Simulation summary

Ca-Ir-Cu compound Ca₃IrCu (Pmmn) | DFT-r2SCAN | principal EFG component V_zz at the Cu site 3.67 ×10²¹ V/m² | EFG asymmetry (Cu) 0.63 | Cu quadrupolar coupling constant C_Q (absolute value) 19.5 MHz | highest-frequency Cu NQR line 10.4 MHz
Y₄AlSe₂S (P2/m) | DFT-r2SCAN | principal EFG component V_zz at the Al site 2.75 ×10²¹ V/m² | EFG asymmetry (Al) 0.03 | Al quadrupolar coupling constant C_Q (absolute value) 9.74 MHz | highest-frequency Al NQR line 2.92 MHz | principal EFG component V_zz at the S site 1.56 ×10²¹ V/m² | EFG asymmetry (S) 0.68
gold gallium antimonide (Au₆GaSb₂) (C2/m) | DFT-r2SCAN | principal EFG component V_zz at the Ga site -9.96 ×10²¹ V/m² | EFG asymmetry (Ga) 0.65 | Ga quadrupolar coupling constant C_Q (absolute value) 41.2 MHz | highest-frequency Ga NQR line 22.0 MHz | principal EFG component V_zz at the Sb site -11.1 ×10²¹ V/m² | EFG asymmetry (Sb) 0.13
SrMoAsO6 (P312) | r2SCAN+U | principal EFG component V_zz at the Sr site -2.47 ×10²¹ V/m² | EFG asymmetry (Sr) 0.00 | Sr quadrupolar coupling constant C_Q (absolute value) 18.2 MHz | highest-frequency Sr NQR line 3.04 MHz | principal EFG component V_zz at the Mo site -12.9 ×10²¹ V/m² | EFG asymmetry (Mo) 0.06
V-W-Ir compound V₂WIr₅ (Pbam) | DFT-r2SCAN | principal EFG component V_zz at the V site 0.53 ×10²¹ V/m² | EFG asymmetry (V) 0.41 | V quadrupolar coupling constant C_Q (absolute value) 0.662 MHz | highest-frequency V NQR line 0.140 MHz | principal EFG component V_zz at the W site -4.92 ×10²¹ V/m² | EFG asymmetry (W) 0.82
silver scandium zirconium selenide (Ag₃Sc₃ZrSe₈) (R3̄m) | DFT-r2SCAN | principal EFG component V_zz at the Ag site -1.55 ×10²¹ V/m² | EFG asymmetry (Ag) 0.24 | principal EFG component V_zz at the Sc site 0.198 ×10²¹ V/m² | EFG asymmetry (Sc) 0.89 | Sc quadrupolar coupling constant C_Q (absolute value) 1.05 MHz | highest-frequency Sc NQR line 0.206 MHz
Ti-Mn-Ir compound Ti₅MnIr₄ (P4/mmm) | DFT-r2SCAN | principal EFG component V_zz at the Mn site 4.76 ×10²¹ V/m² | EFG asymmetry (Mn) 0.00 | Mn quadrupolar coupling constant C_Q (absolute value) 38.0 MHz | highest-frequency Mn NQR line 11.4 MHz
Sr-Y-Cu compound SrYCu₂ (P4/mmm) | DFT-r2SCAN | principal EFG component V_zz at the Cu site -2.60 ×10²¹ V/m² | EFG asymmetry (Cu) 0.00 | Cu quadrupolar coupling constant C_Q (absolute value) 13.8 MHz | highest-frequency Cu NQR line 6.91 MHz
TaMo4Se10 (P1) | r2SCAN+rVV10 | principal EFG component V_zz at the Ta site -17.5 ×10²¹ V/m² | EFG asymmetry (Ta) 0.06 | Ta quadrupolar coupling constant C_Q (absolute value) 1341 MHz | highest-frequency Ta NQR line 287 MHz
cuprous oxide (Cu₂O) (Fd3̄m) | DFT-r2SCAN | principal EFG component V_zz at the Cu site -7.17 ×10²¹ V/m² | EFG asymmetry (Cu) 0.00 | Cu quadrupolar coupling constant C_Q (absolute value) 38.1 MHz | highest-frequency Cu NQR line 19.1 MHz | principal EFG component V_zz at the O site 0.00 ×10²¹ V/m²
Cs2GeCl4 (I4/mmm) | r2SCAN+rVV10 | principal EFG component V_zz at the Cs site -1.20 ×10²¹ V/m² | EFG asymmetry (Cs) 0.00 | Cs quadrupolar coupling constant C_Q (absolute value) 0.099 MHz | highest-frequency Cs NQR line 0.021 MHz | principal EFG component V_zz at the Ge site 0.027 ×10²¹ V/m² | EFG asymmetry (Ge) 0.00
AgCu₄(PO₄)₃ (C2/c) | r2SCAN+U | principal EFG component V_zz at the Ag site -5.55 ×10²¹ V/m² | EFG asymmetry (Ag) 1
hexagonal epsilon-niobium nitride | DFT-r2SCAN | principal EFG component V_zz at the Nb site -3.82 ×10²¹ V/m² | EFG asymmetry (Nb) 0.00 | Nb quadrupolar coupling constant C_Q (absolute value) 29.6 MHz | highest-frequency Nb NQR line 4.93 MHz
Ca-Au-Bi compound Ca₃Au₈Bi (R3m) | DFT-r2SCAN | principal EFG component V_zz at the Bi site 3.77 ×10²¹ V/m² | EFG asymmetry (Bi) 0.00 | Bi quadrupolar coupling constant C_Q (absolute value) 38.4 MHz | highest-frequency Bi NQR line 6.41 MHz
thallium manganese indium chloride (TlMn₂In₂Cl₇) (C2/m) | r2SCAN+U+rVV10 | principal EFG component V_zz at the Tl site 0.86 ×10²¹ V/m² | EFG asymmetry (Tl) 0.37 | principal EFG component V_zz at the Mn site -0.98 ×10²¹ V/m² | EFG asymmetry (Mn) 0.04 | Mn quadrupolar coupling constant C_Q (absolute value) 7.84 MHz | highest-frequency Mn NQR line 2.35 MHz
rubidium thallium bromide (Rb₃TlBr₄) (I4/mmm) | r2SCAN+rVV10 | principal EFG component V_zz at the Tl site -1.99 ×10²¹ V/m² | EFG asymmetry (Tl) 0.00
Ti-Ga-Al compound TiGaAl (I4₁/amd) | DFT-r2SCAN | principal EFG component V_zz at the Ti site -1.53 ×10²¹ V/m² | EFG asymmetry (Ti) 0.65 | Ti quadrupolar coupling constant C_Q (absolute value) 9.13 MHz | highest-frequency Ti NQR line 1.87 MHz | principal EFG component V_zz at the Ga site 8.47 ×10²¹ V/m² | EFG asymmetry (Ga) 0.01
lithium neptunium oxide (LiNp₄O₁₂) (P1̄) | r2SCAN+U | principal EFG component V_zz at the Li site 0.32 ×10²¹ V/m² | EFG asymmetry (Li) 0.34 | Li quadrupolar coupling constant C_Q (absolute value) 0.305 MHz | highest-frequency Li NQR line 0.156 MHz
Nd₃Si₂S₈I (C2/c) | DFT-r2SCAN | principal EFG component V_zz at the Si site -0.91 ×10²¹ V/m² | EFG asymmetry (Si) 0.37 | principal EFG component V_zz at the I site -22.8 ×10²¹ V/m² | EFG asymmetry (I) 0.29 | I quadrupolar coupling constant C_Q (absolute value) 379 MHz | highest-frequency I NQR line 112 MHz
NbPdCu4 (F-43m) | DFT-r2SCAN | principal EFG component V_zz at the Nb site 0.00 ×10²¹ V/m² | principal EFG component V_zz at the Pd site 0.00 ×10²¹ V/m² | principal EFG component V_zz at the Cu site -4.39 ×10²¹ V/m² | EFG asymmetry (Cu) 0.00 | Cu quadrupolar coupling constant C_Q (absolute value) 23.3 MHz | highest-frequency Cu NQR line 11.7 MHz
rubidium silver cerium fluoride (RbAgCeF₆) (P312) | DFT-r2SCAN | principal EFG component V_zz at the Rb site -0.50 ×10²¹ V/m² | EFG asymmetry (Rb) 0.00 | Rb quadrupolar coupling constant C_Q (absolute value) 1.60 MHz | highest-frequency Rb NQR line 0.802 MHz | principal EFG component V_zz at the Ag site 2.72 ×10²¹ V/m² | EFG asymmetry (Ag) 0.00
lithium dysprosium zirconium sulfide (LiDyZrS₄) (Imma) | DFT-r2SCAN | principal EFG component V_zz at the Li site 0.016 ×10²¹ V/m² | EFG asymmetry (Li) 0.25 | Li quadrupolar coupling constant C_Q (absolute value) 0.016 MHz | highest-frequency Li NQR line 0.008 MHz | principal EFG component V_zz at the Zr site -3.37 ×10²¹ V/m² | EFG asymmetry (Zr) 0.03
YAu8Zn4 (I4/mmm) | DFT-r2SCAN | principal EFG component V_zz at the Y site 3.32 ×10²¹ V/m² | EFG asymmetry (Y) 0.00 | principal EFG component V_zz at the Zn site 2.63 ×10²¹ V/m² | EFG asymmetry (Zn) 0.74 | Zn quadrupolar coupling constant C_Q (absolute value) 7.75 MHz | highest-frequency Zn NQR line 2.14 MHz
C₄H₁₄F₂N₂O₁₀P₂U₂ (P1̄) | r2SCAN+rVV10 | principal EFG component V_zz at the P site -1.94 ×10²¹ V/m² | EFG asymmetry (P) 0.42 | principal EFG component V_zz at the F site 3.08 ×10²¹ V/m² | EFG asymmetry (F) 0.68
barium lanthanum copper telluride (BaLaCuTe₃) (Cmcm) | r2SCAN+rVV10 | principal EFG component V_zz at the Ba site -3.79 ×10²¹ V/m² | EFG asymmetry (Ba) 0.57 | Ba quadrupolar coupling constant C_Q (absolute value) 21.6 MHz | highest-frequency Ba NQR line 11.4 MHz | principal EFG component V_zz at the La site -1.28 ×10²¹ V/m² | EFG asymmetry (La) 0.89
Eu₂VO₄(CO₃) (P1̄) | DFT-r2SCAN | principal EFG component V_zz at the V site 3.14 ×10²¹ V/m² | EFG asymmetry (V) 0.56 | V quadrupolar coupling constant C_Q (absolute value) 3.95 MHz | highest-frequency V NQR line 0.820 MHz | principal EFG component V_zz at the C site 3.07 ×10²¹ V/m² | EFG asymmetry (C) 0.15
Zn-Ga-Al compound Zn₂Ga₆Al (R3) | DFT-r2SCAN | principal EFG component V_zz at the Al site -1.24 ×10²¹ V/m² | EFG asymmetry (Al) 0.00 | Al quadrupolar coupling constant C_Q (absolute value) 4.38 MHz | highest-frequency Al NQR line 1.31 MHz
strontium iron iridium oxide (SrFeIrO₆) (P312) | r2SCAN+U | principal EFG component V_zz at the Sr site -5.78 ×10²¹ V/m² | EFG asymmetry (Sr) 0.13 | Sr quadrupolar coupling constant C_Q (absolute value) 42.6 MHz | highest-frequency Sr NQR line 7.10 MHz | principal EFG component V_zz at the Fe site -1.36 ×10²¹ V/m²
Ca-Rh-Pd compound Ca₅RhPd₄ (P4/mmm) | DFT-r2SCAN | principal EFG component V_zz at the Rh site 0.42 ×10²¹ V/m² | EFG asymmetry (Rh) 0.00
C₂₄H₂₈O₁₁S₂ (C2) | r2SCAN+rVV10 | principal EFG component V_zz at the S site 7.13 ×10²¹ V/m² | EFG asymmetry (S) 0.06 | S quadrupolar coupling constant C_Q (absolute value) 12.0 MHz | highest-frequency S NQR line 5.98 MHz
sodium magnesium aluminum telluride (NaMg₂AlTe₄) (Pmn2₁) | r2SCAN+rVV10 | principal EFG component V_zz at the Na site -0.27 ×10²¹ V/m² | EFG asymmetry (Na) 0.88 | Na quadrupolar coupling constant C_Q (absolute value) 0.673 MHz | highest-frequency Na NQR line 0.377 MHz | principal EFG component V_zz at the Mg site 0.34 ×10²¹ V/m² | EFG asymmetry (Mg) 0.45
C₁₀H₄N₂S₂ (P1̄) | r2SCAN+rVV10 | principal EFG component V_zz at the N site -7.61 ×10²¹ V/m² | EFG asymmetry (N) 0.33 | N quadrupolar coupling constant C_Q (absolute value) 3.76 MHz | highest-frequency N NQR line 3.13 MHz | principal EFG component V_zz at the S site 17.4 ×10²¹ V/m² | EFG asymmetry (S) 0.65